First-principles data

[GGA-PBE] Y2OsBI in P-6m2: total magnetic moment = 0.00 μB per formula unit